First-principles data

Formula & Space group & Case & Functional & Remark & Result \\
\hline
Ag3SbO4 & P4_122 & holes & HSE06 + spin-orbit coupling & - & S at carrier concentration 1e+18 cm⁻³ and T = 600 K 731 μV/K; S at carrier concentration 1e+19 cm⁻³ and T = 600 K 533 μV/K; S at carrier concentration 1e+20 cm⁻³ and T = 600 K 337 μV/K; S at carrier concentration 1e+21 cm⁻³ and T = 600 K 151 μV/K \\
Ca2MgAl2Si3O12 & P1 & holes & HSE06 + spin-orbit coupling & The holes are so heavy that they may hop rather than move in bands, which the calculation assumes & S at carrier concentration 1e+18 cm⁻³ and T = 600 K 842 μV/K; S at carrier concentration 1e+19 cm⁻³ and T = 600 K 644 μV/K; S at carrier concentration 1e+20 cm⁻³ and T = 600 K 446 μV/K; S at carrier concentration 1e+21 cm⁻³ and T = 600 K 245 μV/K \\
Pb2O(SeO4) & C2/m & electron transport & r2SCAN + spin-orbit coupling & - & S at carrier concentration 1e+18 cm⁻³ and T = 600 K -571 μV/K; S at carrier concentration 1e+19 cm⁻³ and T = 600 K -374 μV/K; S at carrier concentration 1e+20 cm⁻³ and T = 600 K -184 μV/K; S at carrier concentration 1e+21 cm⁻³ and T = 600 K -54 μV/K \\
Zn2NI & Pnma & holes & r2SCAN + spin-orbit coupling & - & S at carrier concentration 1e+18 cm⁻³ and T = 600 K 742 μV/K; S at carrier concentration 1e+19 cm⁻³ and T = 600 K 544 μV/K; S at carrier concentration 1e+20 cm⁻³ and T = 600 K 348 μV/K; S at carrier concentration 1e+21 cm⁻³ and T = 600 K 167 μV/K \\
AgHg2GaS4 & I-42m & holes & HSE06 + spin-orbit coupling & - & S at carrier concentration 1e+18 cm⁻³ and T = 600 K 704 μV/K; S at carrier concentration 1e+19 cm⁻³ and T = 600 K 506 μV/K; S at carrier concentration 1e+20 cm⁻³ and T = 600 K 312 μV/K; S at carrier concentration 1e+21 cm⁻³ and T = 600 K 142 μV/K \\
ZrOsSi & Pnma & holes & r2SCAN + spin-orbit coupling & The undoped crystal's own electrons and holes change the coefficient by 10 μV/K or more up to 10²⁰ per cm³ at 300 K, up to 10²¹ at 600 K and up to 10²¹ at 900 K, and the second set's often at heavier doping and lower temperature too. Those values, of which some even have their sign reversed, hang on the overlap, and on giving electrons and holes the same relaxation time. HSE06 gives these bands a gap of 0.02 eV & S at carrier concentration 1e+18 cm⁻³ and T = 600 K -10 μV/K; S at carrier concentration 1e+19 cm⁻³ and T = 600 K -9 μV/K; S at carrier concentration 1e+20 cm⁻³ and T = 600 K 3 μV/K; S at carrier concentration 1e+21 cm⁻³ and T = 600 K 71 μV/K \\
BaCa2Bi2 & P-3m1 & holes & r2SCAN + spin-orbit coupling & The undoped crystal's own electrons and holes change the coefficient by 10 μV/K or more up to 10¹⁸ per cm³ at 900 K, and the second set's often at heavier doping and lower temperature too. Those values hang on the gap, and on giving electrons and holes the same relaxation time. r2SCAN usually makes a gap too narrow. HSE06 gives these bands a gap of 1.18 eV & S at carrier concentration 1e+18 cm⁻³ and T = 600 K 642 μV/K; S at carrier concentration 1e+19 cm⁻³ and T = 600 K 446 μV/K; S at carrier concentration 1e+20 cm⁻³ and T = 600 K 264 μV/K; S at carrier concentration 1e+21 cm⁻³ and T = 600 K 128 μV/K \\
C11H16N2O6Zn & P1 & electron transport & HSE06 + spin-orbit coupling & The electrons are so heavy that they may hop rather than move in bands, which the calculation assumes & S at carrier concentration 1e+18 cm⁻³ and T = 600 K -752 μV/K; S at carrier concentration 1e+19 cm⁻³ and T = 600 K -553 μV/K; S at carrier concentration 1e+20 cm⁻³ and T = 600 K -354 μV/K; S at carrier concentration 1e+21 cm⁻³ and T = 600 K -145 μV/K \\
clinopyroxene ZnSiO3 & C2/c & holes & HSE06 + spin-orbit coupling & - & S at carrier concentration 1e+18 cm⁻³ and T = 600 K 817 μV/K; S at carrier concentration 1e+19 cm⁻³ and T = 600 K 618 μV/K; S at carrier concentration 1e+20 cm⁻³ and T = 600 K 421 μV/K; S at carrier concentration 1e+21 cm⁻³ and T = 600 K 230 μV/K \\
Hf2TiNi4Sb4 & I-42m & electrons & HSE06 + spin-orbit coupling & - & S at carrier concentration 1e+18 cm⁻³ and T = 600 K -623 μV/K; S at carrier concentration 1e+19 cm⁻³ and T = 600 K -447 μV/K; S at carrier concentration 1e+20 cm⁻³ and T = 600 K -255 μV/K; S at carrier concentration 1e+21 cm⁻³ and T = 600 K -102 μV/K \\
Pb2HgO2Cl2 & C2/m & holes & r2SCAN + spin-orbit coupling & - & S at carrier concentration 1e+18 cm⁻³ and T = 600 K 607 μV/K; S at carrier concentration 1e+19 cm⁻³ and T = 600 K 410 μV/K; S at carrier concentration 1e+20 cm⁻³ and T = 600 K 225 μV/K; S at carrier concentration 1e+21 cm⁻³ and T = 600 K 89 μV/K \\
Li2BeH4 & P2_1/c & holes & r2SCAN + spin-orbit coupling & - & S at carrier concentration 1e+18 cm⁻³ and T = 600 K 751 μV/K; S at carrier concentration 1e+19 cm⁻³ and T = 600 K 553 μV/K; S at carrier concentration 1e+20 cm⁻³ and T = 600 K 356 μV/K; S at carrier concentration 1e+21 cm⁻³ and T = 600 K 170 μV/K \\
Bi4O4Se3 & Amm2 & electron transport & HSE06 + spin-orbit coupling & - & S at carrier concentration 1e+18 cm⁻³ and T = 600 K -552 μV/K; S at carrier concentration 1e+19 cm⁻³ and T = 600 K -371 μV/K; S at carrier concentration 1e+20 cm⁻³ and T = 600 K -188 μV/K; S at carrier concentration 1e+21 cm⁻³ and T = 600 K -65 μV/K \\
CuInP2Se6 & P-31c & electrons & HSE06 + spin-orbit coupling & - & S at carrier concentration 1e+18 cm⁻³ and T = 600 K -384 μV/K; S at carrier concentration 1e+19 cm⁻³ and T = 600 K -198 μV/K; S at carrier concentration 1e+20 cm⁻³ and T = 600 K -96 μV/K \\
SiSe2 & P2_1/c & electron transport & HSE06 + spin-orbit coupling & - & S at carrier concentration 1e+18 cm⁻³ and T = 600 K -665 μV/K; S at carrier concentration 1e+19 cm⁻³ and T = 600 K -467 μV/K; S at carrier concentration 1e+20 cm⁻³ and T = 600 K -272 μV/K; S at carrier concentration 1e+21 cm⁻³ and T = 600 K -93 μV/K \\
calcite-type GaBO3 & - & holes & r2SCAN + spin-orbit coupling & - & S at carrier concentration 1e+18 cm⁻³ and T = 600 K 874 μV/K; S at carrier concentration 1e+19 cm⁻³ and T = 600 K 676 μV/K; S at carrier concentration 1e+20 cm⁻³ and T = 600 K 478 μV/K; S at carrier concentration 1e+21 cm⁻³ and T = 600 K 281 μV/K \\
MgBeS2 & I-42d & electron transport & r2SCAN + spin-orbit coupling & - & S at carrier concentration 1e+18 cm⁻³ and T = 600 K -470 μV/K; S at carrier concentration 1e+19 cm⁻³ and T = 600 K -275 μV/K; S at carrier concentration 1e+20 cm⁻³ and T = 600 K -108 μV/K \\
CuC2NH2Br & P-1 & electron transport & r2SCAN + spin-orbit coupling & The undoped crystal's own electrons and holes change the coefficient by 10 μV/K or more up to 10¹⁹ per cm³ at 900 K, and the second set's often at heavier doping and lower temperature too. Those values hang on the gap, and on giving electrons and holes the same relaxation time. r2SCAN usually makes a gap too narrow. HSE06 gives these bands a gap of 2.04 eV & S at carrier concentration 1e+18 cm⁻³ and T = 600 K -733 μV/K; S at carrier concentration 1e+19 cm⁻³ and T = 600 K -539 μV/K; S at carrier concentration 1e+20 cm⁻³ and T = 600 K -341 μV/K; S at carrier concentration 1e+21 cm⁻³ and T = 600 K -141 μV/K \\
YCu2InO4 & P-3m1 & electron transport & r2SCAN + spin-orbit coupling & The undoped crystal's own electrons and holes change the coefficient by 10 μV/K or more up to 10¹⁸ per cm³ at 900 K, and the second set's often at heavier doping and lower temperature too. Those values hang on the gap, and on giving electrons and holes the same relaxation time. r2SCAN usually makes a gap too narrow. HSE06 gives these bands a gap of 1.89 eV & S at carrier concentration 1e+18 cm⁻³ and T = 600 K -518 μV/K; S at carrier concentration 1e+19 cm⁻³ and T = 600 K -323 μV/K; S at carrier concentration 1e+20 cm⁻³ and T = 600 K -141 μV/K \\
Cu2CdSnSeS3 & Cm & holes & HSE06 + spin-orbit coupling & - & S at carrier concentration 1e+18 cm⁻³ and T = 600 K 666 μV/K; S at carrier concentration 1e+19 cm⁻³ and T = 600 K 468 μV/K; S at carrier concentration 1e+20 cm⁻³ and T = 600 K 278 μV/K; S at carrier concentration 1e+21 cm⁻³ and T = 600 K 115 μV/K \\
RbBe2F5 & C2 & holes & r2SCAN + spin-orbit coupling & The holes are so heavy that they may hop rather than move in bands, which the calculation assumes & S at carrier concentration 1e+18 cm⁻³ and T = 600 K 880 μV/K; S at carrier concentration 1e+19 cm⁻³ and T = 600 K 681 μV/K; S at carrier concentration 1e+20 cm⁻³ and T = 600 K 483 μV/K; S at carrier concentration 1e+21 cm⁻³ and T = 600 K 285 μV/K \\
Cd3Se2S & Cc & electron transport & r2SCAN + spin-orbit coupling & - & S at carrier concentration 1e+18 cm⁻³ and T = 600 K -314 μV/K; S at carrier concentration 1e+19 cm⁻³ and T = 600 K -139 μV/K; S at carrier concentration 1e+20 cm⁻³ and T = 600 K -44 μV/K \\
AlSiTe & R-3m & electron transport & HSE06 + spin-orbit coupling & - & S at carrier concentration 1e+18 cm⁻³ and T = 600 K -677 μV/K; S at carrier concentration 1e+19 cm⁻³ and T = 600 K -478 μV/K; S at carrier concentration 1e+20 cm⁻³ and T = 600 K -283 μV/K; S at carrier concentration 1e+21 cm⁻³ and T = 600 K -115 μV/K \\
PdSnS & Pca2_1 & holes & HSE06 + spin-orbit coupling & - & S at carrier concentration 1e+18 cm⁻³ and T = 600 K -44 μV/K; S at carrier concentration 1e+19 cm⁻³ and T = 600 K 345 μV/K; S at carrier concentration 1e+20 cm⁻³ and T = 600 K 260 μV/K; S at carrier concentration 1e+21 cm⁻³ and T = 600 K 93 μV/K \\
Ba3Hf2TiO9 & P-3m1 & holes & HSE06 + spin-orbit coupling & - & S at carrier concentration 1e+18 cm⁻³ and T = 600 K 810 μV/K; S at carrier concentration 1e+19 cm⁻³ and T = 600 K 612 μV/K; S at carrier concentration 1e+20 cm⁻³ and T = 600 K 414 μV/K; S at carrier concentration 1e+21 cm⁻³ and T = 600 K 217 μV/K \\
CdPo & F-43m & holes & r2SCAN + spin-orbit coupling & The undoped crystal's own electrons and holes change the coefficient by 10 μV/K or more up to 10¹⁹ per cm³ at 300 K, up to 10¹⁹ at 600 K and up to 10²⁰ at 900 K, and the second set's often at heavier doping and lower temperature too. Those values, of which some even have their sign reversed, hang on the gap, and on giving electrons and holes the same relaxation time. r2SCAN can close a real gap. HSE06 gives these bands no gap & S at carrier concentration 1e+18 cm⁻³ and T = 600 K -40 μV/K; S at carrier concentration 1e+19 cm⁻³ and T = 600 K 38 μV/K; S at carrier concentration 1e+20 cm⁻³ and T = 600 K 140 μV/K; S at carrier concentration 1e+21 cm⁻³ and T = 600 K 47 μV/K \\
Cu2GaAlS4 & I-42m & electron transport & r2SCAN + spin-orbit coupling & - & S at carrier concentration 1e+18 cm⁻³ and T = 600 K -413 μV/K; S at carrier concentration 1e+19 cm⁻³ and T = 600 K -225 μV/K; S at carrier concentration 1e+20 cm⁻³ and T = 600 K -104 μV/K \\
Ca12Al14O33 & I-4 & holes & r2SCAN + spin-orbit coupling & The holes are so heavy that they may hop rather than move in bands, which the calculation assumes & S at carrier concentration 1e+18 cm⁻³ and T = 600 K 729 μV/K; S at carrier concentration 1e+19 cm⁻³ and T = 600 K 530 μV/K; S at carrier concentration 1e+20 cm⁻³ and T = 600 K 330 μV/K \\
SrTaF7 & P2_1/m & holes & HSE06 + spin-orbit coupling & The holes are so heavy that they may hop rather than move in bands, which the calculation assumes & S at carrier concentration 1e+18 cm⁻³ and T = 600 K 809 μV/K; S at carrier concentration 1e+19 cm⁻³ and T = 600 K 611 μV/K; S at carrier concentration 1e+20 cm⁻³ and T = 600 K 414 μV/K; S at carrier concentration 1e+21 cm⁻³ and T = 600 K 224 μV/K \\
Zn2SnGeP4 & I-4 & electron transport & r2SCAN + spin-orbit coupling & - & S at carrier concentration 1e+18 cm⁻³ and T = 600 K -572 μV/K; S at carrier concentration 1e+19 cm⁻³ and T = 600 K -380 μV/K; S at carrier concentration 1e+20 cm⁻³ and T = 600 K -221 μV/K; S at carrier concentration 1e+21 cm⁻³ and T = 600 K -111 μV/K \\
Cu2HgGeSeS3 & Cm & holes & r2SCAN + spin-orbit coupling & The undoped crystal's own electrons and holes change the coefficient by 10 μV/K or more up to 10¹⁸ per cm³ at 300 K, up to 10¹⁹ at 600 K and up to 10²⁰ at 900 K, and the second set's often at heavier doping and lower temperature too. Those values, of which some even have their sign reversed, hang on the gap, and on giving electrons and holes the same relaxation time. r2SCAN usually makes a gap too narrow. HSE06 gives these bands a gap of 0.95 eV & S at carrier concentration 1e+18 cm⁻³ and T = 600 K -94 μV/K; S at carrier concentration 1e+19 cm⁻³ and T = 600 K 278 μV/K; S at carrier concentration 1e+20 cm⁻³ and T = 600 K 294 μV/K; S at carrier concentration 1e+21 cm⁻³ and T = 600 K 132 μV/K \\
Cu2HgSnTe3S & Cm & electron transport & r2SCAN + spin-orbit coupling & The undoped crystal's own electrons and holes change the coefficient by 10 μV/K or more up to 10¹⁹ per cm³ at 300 K, up to 10¹⁹ at 600 K and up to 10²⁰ at 900 K, and the second set's often at heavier doping and lower temperature too. Those values, of which some even have their sign reversed, hang on the overlap, and on giving electrons and holes the same relaxation time. r2SCAN can close a real gap. HSE06 gives these bands a gap of 0.25 eV & S at carrier concentration 1e+18 cm⁻³ and T = 600 K -12 μV/K; S at carrier concentration 1e+19 cm⁻³ and T = 600 K -23 μV/K; S at carrier concentration 1e+20 cm⁻³ and T = 600 K -76 μV/K \\